Within DFT-HSE06, LiBiTe2 in R-3m, No. 166 is found to have a V/N of 29 Å3/atom.
BaLaAl2O6 in Fm-3m, No. 225 was studied in OFR2, where its V/N equals 11 Å3/atom.
NaAc2InS5 in Cmc21, No. 36 was studied in DFT-r2SCAN, where its V/N equals 25 Å3/atom.
Within DFT-r2SCAN, Mg3Ag2Zn2Ga4 in P-3m1 is found to have a V/N of 18 Å3/atom.
PdGaTeO6 in C2/c, No. 15 was studied in DFT-r2SCAN, where its V/N equals 11 Å3/atom.
Within DFT-PBEsol, Ag2B2S2TeSe in C2, No. 5 is found to have a V/N of 18 Å3/atom.
Ca2PdIrIn in Pnma was studied in PET-OMat-S (machine-learned potential), where its V/N equals 23 Å3/atom.
Sr6CaH12 in R-3, No. 148 was studied in DFT-r2SCAN, where its V/N equals 18 Å3/atom.
MgPtSi in F-43m, No. 216 was studied in DFT (LDA), where its V/N equals 17 Å3/atom.
Y2CrB6 in Pbam, No. 55 was studied in DFT-r2SCAN, where its V/N equals 11 Å3/atom.
Within MACE-MPA-0 (machine-learned potential), ZrW2MoC4 in C2/m, No. 12 is found to have a V/N of 11 Å3/atom.
HfNbCS in P-6m2, No. 187 was studied in MACE-MPA-0 (machine-learned potential), where its V/N equals 14 Å3/atom.